[r2SCAN] VFeGaC (space group #164): PDOS(E_F) of vanadium 3d orbitals per eV per atom of V = 0.88, PDOS(E_F) of iron 3d orbitals per eV per atom of Fe = 0.52, PDOS(E_F) of gallium 4s orbitals per eV per atom of Ga = 0.013, PDOS(E_F) of gallium 4p orbitals per eV per atom of Ga = 0.092, PDOS(E_F) of carbon 2p orbitals per eV per atom of C = 0.057
[r2SCAN+rVV10] C₁₀H₁₇NO (space group #2): nearest-neighbour bond length d(H–O) = 0.99 Å, nearest-neighbour bond length d(C–H) = 1.09 Å, nearest-neighbour bond length d(C–N) = 1.28 Å, d_NN(C–C) = 1.36 Å
[HSE06 + SOC] α-strontium carbodiimide, holes in the valence band: maximum S²σ/τ at 300 K = 13 ×10¹⁰ W/(m K² s), maximum S²σ/τ at 600 K = 42 ×10¹⁰ W/(m K² s), maximum S²σ/τ at 900 K = 60 ×10¹⁰ W/(m K² s)
[r2SCAN+rVV10] InGaHfCl₆ (space group #149): E_above_hull = 71 meV/atom, energy of cohesion = 3.84 eV/atom, crystallographic density D_x = 3.49 g/cm³, E_form (SOC) = -1.591 eV/atom